Formula & Space group & Case & Theory & Remark & Result \\
\hline
Ba$_3$MgZn & Cmcm, No. 63 & - & r2SCAN meta-GGA & - & D(E$_F$) 1.01 per eV per atom \\
Ca4Ti4GeSi3O20 & P1 & - & r2SCAN meta-GGA & - & conduction-band Fröhlich electron–phonon coupling constant 4.43; electron-polaron binding energy E$_b$ 354 meV; valence-band Fröhlich constant 6.88; mean energy of the longitudinal polar phonons 75 meV \\
HfTi2Sn & Cmcm & - & r2SCAN meta-GGA & - & electric field gradient V$_{zz}$ at Hf -9.22 ×10²¹ V/m²; asymmetry parameter η of the Hf EFG tensor 0.03; magnitude of the Hf quadrupole coupling constant 751 MHz; highest Hf NQR frequency 161 MHz; electric field gradient V$_{zz}$ at Sn -0.86 ×10²¹ V/m²; asymmetry parameter η of the Sn EFG tensor 0.11 \\
interface between Pt(001) and wolframite-structured MgWO$_4$(010) & - & - & r²SCAN+rVV10 & - & equilibrium interfacial distance d$_0$ 2.23 Å \\
BaCa4Cd & P4/mmm & - & DFT (PBEsol) & - & density of states N(E) averaged over approximately E$_F$ ± 0.4 eV 1.167 states/eV per atom; ω$_{max}$(Γ) of the simulation cell 171.8 1/cm \\
Sc$_2$AlSi$_2$ & Immm, No. 71 & - & r2SCAN meta-GGA & - & calculated band-gap energy 0.00 eV \\
BaAl$_2$Te$_4$ & Cccm, No. 66 & - & r²SCAN+SOC & doubtful: it includes the strain energy of another functional's geometry & ΔE$_f$ -1.08 eV per atom \\
CsEuO$_2$ & P6$_3$/mmc, No. 194 & - & r2SCAN meta-GGA & - & effective mass of electrons in the (001) plane 4.1 m0; electron effective mass along c 5.1 m0 \\
ScTiB$_4$ & P6/mmm, No. 191 & 1/1 superlattice & DFT (PBEsol) & - & atomic volume 9.1 Å^3/atom \\
CsAgO & I4/mmm, No. 139 & - & r2SCAN meta-GGA & - & modulus of rigidity 9 GPa; elastic modulus (E) 25 GPa \\
LiTlHfF$_6$ & P312, No. 149 & - & DFT (PBEsol) & - & atomic volume 17.0 Å^3/atom \\
HfZr$_2$V$_2$N$_5$ & R$\bar{3}$m, No. 166 & neutral N-site vacancy (next to 3 V and 3 Zr), calculated in a cell of 40 atoms & PBEsol+DMFT & - & largest persistent d-electron local moment in the paramagnet 2.233 Bohr magnetons; maximum equal-time d-shell moment 2.591 Bohr magnetons \\